Simulation summary

Y3Sc2AlPN5 (P1), close pair by r2SCAN (remark: doubtful) → energy of the pair relative to the two isolated defects -0.689 eV